r2SCAN+rVV10 gives amorphous silicon calcium oxynitride (Ca/(Si+Ca) = 0.05, N/(N+O) = 0.8) (remark: a learned potential made the glass) a density of 2.967 g/cm³, a Young's modulus of 209.028 GPa, a mean coordination of the cations of 4.129, a mean bond length of 1.788 Å and a formation energy of -1.407 eV/atom. PBEsol predicts that FePdS₂ (P6̄m2) (pressure: 16 GPa) has a volume of 13.2 Å³ per atom. HSE06 predicts that Na₂ZnSnO₄ (P2/m) has a calculated least direct gap of 3.46 eV. r2SCAN gives spinel CdRh₂O₄ (at 300 kelvin) a median free path (heat carriers) of 120 nm, a median speed (heat carriers) of 2.8 km/s and a median lifetime (heat carriers) of 39 ps. HSE06 predicts that Fe₆Co₂NiSi₃ (Imm2) (remark: doubtful: the reference from which the result counts may be unsound) has an energy of mixing from Fe2CoSi and Fe2NiSi in the F-43m structure of 5.818 meV/atom. HSE06 + spin-orbit coupling gives mobile holes (h⁺) in C₁₂H₂₄MgO₂ (P1̄) (remark: The holes are so heavy that they may hop rather than move in bands, which the calculation assumes) a highest power factor over relaxation time (300 K) of 1.4 ×10¹⁰ W/(m K² s), a highest power factor over relaxation time (600 K) of 0.79 ×10¹⁰ W/(m K² s) and a highest power factor over relaxation time (900 K) of 0.73 ×10¹⁰ W/(m K² s). r2SCAN+rVV10 with HSE06 band edges predicts that antimony-site oxygen in Ca₅Al₂Sb₆ (Pbam) (4h site at (0.02, 0.4, 0.5), under the most favorable growth conditions for the defect) (remark: further charges may be stable) has a formation energy with Fermi level at valence band top (charge -1) of 1.65 eV. r2SCAN predicts that CaPtSbO₆ (P3̄1c) has a rms displacement along one axis at 298 K (Ca) of 0.084 Å, a rms displacement along one axis at 298 K (Pt) of 0.063 Å, a rms displacement along one axis at 298 K (Sb) of 0.069 Å and a rms displacement along one axis at 298 K (O) of 0.087 Å. r2SCAN predicts that Sc₃₅GeN₃₁ (P4mm) (remark: the magnetic order is undecided) has a largest atomic moment of 0.14 μB, a magnetisation of 0.02 T, a size of the spin polarisation at Fermi level of 25 % and a lead of parallel spins over the best other order of 2 meV per magnetic atom. r2SCAN+U predicts that Ni2MoO5 (P-1) has a volume of 10.5 Å³ per atom. r2SCAN gives the (100) facet of bismuth indate (BiInO₃) (Pnma) a surface ionization energy of 5.94 eV. r2SCAN with HSE06 band edges gives Na on In2AsP(110) (remark: this method failed a lab check: a barrier's change between two contacts on one III–V crystal; this method failed a lab check: a barrier's change between two nitrides or other such compounds on Si or Ge) an electron barrier of -0.265 eV and a hole barrier of 1.02 eV. r2SCAN predicts that lead bismuth oxybromide (PbBiO₂Br) (Cmcm) has a mean Bader basin volume (Pb) of 22.4 Å³, a mean Bader basin volume (Bi) of 20.8 Å³, a mean Bader basin volume (O) of 13.6 Å³ and a mean Bader basin volume (Br) of 34.0 Å³. r2SCAN predicts that Na2Au2SnPbO4 (C2) (on the lattice of Ag2Au2SnPbO4) has a lowest optical phonon at the zone centre (negative if imaginary) of -60.24 cm⁻¹. r2SCAN gives La₃AgIn₂ (P4/mmm) a field gradient Vzz (Ag) of 2.53 ×10²¹ V/m², a field gradient's asymmetry (Ag) of 0.00, a field gradient Vzz (In) of -10.7 ×10²¹ V/m², a field gradient's asymmetry (In) of 0.00, a quadrupole coupling size (In) of 201 MHz and a highest NQR line (In) of 33.4 MHz. r2SCAN+rVV10 with HSE06 band edges predicts that a HfTe₅(010)/Ge(111) Schottky contact (remark: this method failed a lab check: a barrier's change between two metals on one substrate) has an electron barrier of 0.716 eV and a hole barrier of -0.0455 eV. r2SCAN+rVV10 predicts that VI₂ (2L) has a work of separation of 0.208 J/m², a shear stiffness of 10.0 GPa/nm and a gap between the layers' outermost nuclei of 3.529 Å. r2SCAN predicts that Cs₃MnH₅ (I4/mcm) has a shear modulus of 8.4 GPa, a Young's modulus of 20.6 GPa, a Poisson ratio of 0.23, a density of 3.49 g/cm³, a hydrostatic bulk modulus of 12.4 GPa and a universal anisotropy index of 0.17. r2SCAN+rVV10 predicts that AlSiAsS (P3m1) (at 300 kelvin) has a median speed (heat carriers along the best direction) of 2.8 km/s and a median lifetime (heat carriers along the best direction) of 45 ps. r2SCAN+rVV10 gives an AlGaAs₂(100) [zincblende (110)]/In₆S₇(100) stack a work of separation of 1.05 J/m², a shortest distance across of 2.24 Å and an interface dipole of -0.47 eV. PBEsol predicts that Sn₃Mg₂Se₂Te₃ (Immm) has a volume of 27.3 Å³ per atom. r2SCAN+rVV10 predicts that a random alloy of Pb0.867Cr0.133Te (Fm-3m) has a mean sizes of spin moments in atomic spheres (Cr) of 3.79 μB. r2SCAN predicts that Ti₅Si (Cmmm) has an electrons per atom (filled shells, Ti 3d) of 3.0, a band centre from the Fermi level (filled shells, Ti 3d) of -1.32 eV, an electrons per atom (filled shells, Si 3p) of 3.3 and a band centre from the Fermi level (filled shells, Si 3p) of -3.27 eV. PBEsol predicts that TiCuAl4 (I4/mmm) has a formation energy of -0.32 eV per atom.